Simulation summary

Formula & Space group & Case & Functional & Result \\
\hline
Al$_{3}$CuPd$_{2}$ & #164 & - & PET-OMat-S (machine-learned potential) & min. optical phonon freq. at Γ (imag. as negative) 83.76 cm⁻¹ \\
Al$_{2}$In$_{3}$P$_{2}$As$_{3}$ & #44 & +4.5% shear deformation between [100] and [001] & r²SCAN & min. optical phonon freq. at Γ (imag. as negative) 48.17 cm⁻¹ \\
Zn$_{4}$AgAu$_{3}$ & #166 & at 5 gigapascals & MACE-MPA-0 (machine-learned potential) & min. optical phonon freq. at Γ (imag. as negative) 45.24 cm⁻¹ \\
Ti2ZnN & P63/mmc & -2.4% uniaxial strain along [1-100] & GGA-PBEsol & min. optical phonon freq. at Γ (imag. as negative) 81.76 cm⁻¹ \\
InRbO$_{2}$ & #166 & - & GGA-PBEsol & min. optical phonon freq. at Γ (imag. as negative) 78.84 cm⁻¹; average high-frequency dielectric constant 4.158; zero-frequency electronic refractive index (directional average) 2.039; n$_{e}$ − n$_{o}$ -0.144 \\
Al$_{2}$NiMo & #225 & +3% (001) biaxial strain & r²SCAN & min. optical phonon freq. at Γ (imag. as negative) 166.4 cm⁻¹ \\
In$_{2}$MgTe$_{4}$ & #121 & - & GGA-PBEsol & min. optical phonon freq. at Γ (imag. as negative) 46.38 cm⁻¹ \\
As2OSeS & P1, triclinic & under biaxial strain of -2.4% in the (010) plane, other dimensions fixed & r2SCAN+D3(BJ) & min. optical phonon freq. at Γ (imag. as negative) 49.84 cm⁻¹ \\
BiTlLi$_{2}$O$_{4}$ & #121 & - & HISS+SOC & min. optical phonon freq. at Γ (imag. as negative) 100.5 cm⁻¹ \\
CdCu$_{2}$GeS$_{2}$Te$_{2}$ & #42 & - & r²SCAN & min. optical phonon freq. at Γ (imag. as negative) 46.03 cm⁻¹ \\
Zn$_{2}$Mg$_{2}$S$_{3}$Se & #156 & [11-20] axis strained uniaxially by +1% & GGA-PBEsol & min. optical phonon freq. at Γ (imag. as negative) 39.63 cm⁻¹; average high-frequency dielectric constant 5.322; zero-frequency electronic refractive index (directional average) 2.307 \\
TiAl$_{2}$BaO$_{6}$ & #155 & - & GGA-PBEsol & min. optical phonon freq. at Γ (imag. as negative) -322.3 cm⁻¹ \\
HgPb$_{3}$STe$_{3}$ & #38 & - & PET-OMAD-S (machine-learned potential) & min. optical phonon freq. at Γ (imag. as negative) 21.49 cm⁻¹; κ$_{l}$,avg (300 K) 0.722 W m⁻¹ K⁻¹; isotropic average of the lattice thermal conductivity tensor at 300 K in the absence of isotopic disorder 0.725 W m⁻¹ K⁻¹ \\
NiRhWV & #47 & - & MACE-MPA-0 (machine-learned potential) & min. optical phonon freq. at Γ (imag. as negative) 110.2 cm⁻¹ \\
Mg3Zn2Se2Te3 & Imm2 & - & GGA-PBEsol & min. optical phonon freq. at Γ (imag. as negative) 32.98 cm⁻¹; average high-frequency dielectric constant 6.417; zero-frequency electronic refractive index (directional average) 2.533 \\
Sr$_{4}$BaN$_{2}$Se$_{2}$ & #12 & same cell size and shape as BaSr$_{4}$N$_{2}$S$_{2}$ & GGA-PBEsol & min. optical phonon freq. at Γ (imag. as negative) 30.78 cm⁻¹ \\